r2SCAN+rVV10 run on LaZnGeH (space group P3m1, no. 156) finished: unit-cell volume = 69.12 Å³, number of formula units Z = 1
PET-OMAD-S (machine-learned potential) run on TiAu4 (space group I4/m, no. 87) finished: unit cell volume (10 atoms) = 164.6 Å³
LDA run on IrPS (space group P213) finished: cell volume V = 177.7 Å³, number of formula units Z = 4, volume per atom = 14.80 Å³
PET-MAD-S 1.6 (machine-learned potential) run on hexagonal Ag2O (space group P-3m1) finished: unit cell volume = 42.49 Å³, number of atoms in the cell = 3
PET-OMAD-S (machine-learned potential) run on IrPb (space group P63/mmc) finished: cell volume (Z = 2) = 83.03 Å³, volume per atom = 20.76 Å³
RPBE run on C15 ZrCo2 (space group Fd-3m, no. 227) finished: unit cell volume = 338.9 Å³, number of formula units Z = 8
r2SCAN+rVV10 run on Y4OsCl4 (space group C2/c, no. 15) finished: unit cell volume = 932.4 Å³, number of atoms in the cell = 36
PBEsol run on Ga4Al3SbAs6 (space group R3m) finished: unit cell volume (hexagonal axes, Z = 3) = 994.1 Å³